DFT results

Ag2BiSnSe4 (space group R3m, No. 160) | r2SCAN | CIE 1976 lightness 78 | colour parameter a* 2 | CIE b* -3 | C* value in CIELAB color space 3
antiperovskite Gd3AlC | r2SCAN | CIE 1976 lightness 75 | colour parameter a* -2 | CIE b* 5 | C* value in CIELAB color space 6
CaMg2Zn2Sn2 (space group R-3m, No. 166) | r2SCAN | CIE 1976 lightness 83 | colour parameter a* -2 | CIE b* -3 | C* value in CIELAB color space 4
Mg4PtSn3 (space group P4/mmm, No. 123) | r2SCAN | CIE 1976 lightness 91 | colour parameter a* 0.00 | CIE b* 6 | C* value in CIELAB color space 6
ScPd2Cu2 (space group C2/m, No. 12) | r2SCAN | CIE 1976 lightness 76 | colour parameter a* -1 | CIE b* 1 | C* value in CIELAB color space 1
MgZn2In (space group Amm2) | r2SCAN | CIE 1976 lightness 92 | colour parameter a* -1 | CIE b* -1 | C* value in CIELAB color space 2
Ba4SrAl5Ge (space group P-6m2, No. 187) | r2SCAN | CIE 1976 lightness 77 | colour parameter a* 0.00 | CIE b* 4 | C* value in CIELAB color space 4
ScHfMn4 (space group F-43m, No. 216) | r2SCAN | CIE 1976 lightness 78 | colour parameter a* 4 | CIE b* 2 | C* value in CIELAB color space 4